Calculated properties

Pb3SnO6 (space group R-3) | GGA-PBEsol | softest optical mode frequency at q = 0 (negative if unstable): 69.35 cm-1 | mean high-frequency relative permittivity: 7.594 | zero-frequency electronic refractive index (directional average): 2.756
K2PbSnBi2 (space group P3m1) | PBEsol+D3(BJ) | softest optical mode frequency at q = 0 (negative if unstable): 30.71 cm-1
Fe8Rh3Pt2Ni3 (space group Amm2) | SevenNet-0 (machine-learned potential) (remark: doubtful: it relaxed to a cell whose proportions differ from the given one's by over 8%) | softest optical mode frequency at q = 0 (negative if unstable): 40.75 cm-1
Y2SeH4 (space group R-3m), on the lattice of Y2SH4 | HSEsol | softest optical mode frequency at q = 0 (negative if unstable): 126.1 cm-1
Cu2NiSn3 (space group Cmmm) | PET-OMat-S (machine-learned potential) | softest optical mode frequency at q = 0 (negative if unstable): 58.18 cm-1
Zn4SSe2Te (space group R3m) | SevenNet-l3i5 (machine-learned potential) (remark: doubtful: this method may have relaxed the cell to another structure than the given one) | softest optical mode frequency at q = 0 (negative if unstable): -43.97 cm-1
LiHfNO (space group Pmmn) | GGA-PBEsol | softest optical mode frequency at q = 0 (negative if unstable): 103.2 cm-1 | mean high-frequency relative permittivity: 6.125 | zero-frequency electronic refractive index (directional average): 2.475
monoclinic dicopper tin trisulfide, P = 3 GPa | PET-MAD-S 1.6 (machine-learned potential) | softest optical mode frequency at q = 0 (negative if unstable): 48.85 cm-1
magnesium telluride (MgTe) (space group R3m), P = 1 GPa | r²SCAN | softest optical mode frequency at q = 0 (negative if unstable): 35.70 cm-1 | lattice thermal conductivity at room temperature, averaged over x, y and z: 11.58 W m-1 K-1 | in-plane (⊥ c) lattice thermal conductivity at room temperature: 11.57 W m-1 K-1 | phonon thermal conductivity along the c-axis at room temperature: 11.60 W m-1 K-1 | isotropic average of the lattice thermal conductivity tensor at room temperature in the absence of isotopic disorder: 12.08 W m-1 K-1
Au2SbAsS4 (space group P1) | GGA-PBEsol | softest optical mode frequency at q = 0 (negative if unstable): 29.48 cm-1
WPtAgAl (space group F-43m) | GGA-PBEsol | softest optical mode frequency at q = 0 (negative if unstable): 97.46 cm-1
Sr3AsBr3 (space group Pm-3m) | r²SCAN+D3(BJ) | softest optical mode frequency at q = 0 (negative if unstable): 33.37 cm-1 | mean high-frequency relative permittivity: 4.274 | zero-frequency electronic refractive index (directional average): 2.067 | refractive index difference n_e − n_o: 0.000
YMn2O6 (space group P-31m) | SevenNet-0 (machine-learned potential) | softest optical mode frequency at q = 0 (negative if unstable): 138.6 cm-1
Mg2GeSiN4 (space group I-4) | PET-OMAD-S+D3(BJ) (machine-learned potential) | softest optical mode frequency at q = 0 (negative if unstable): 264.1 cm-1
Zn4S2SeTe (space group Amm2) | PBEsol+D3(BJ) | softest optical mode frequency at q = 0 (negative if unstable): 38.62 cm-1
Sn2ClF5 (space group I4mm) | HSE | softest optical mode frequency at q = 0 (negative if unstable): -37.71 cm-1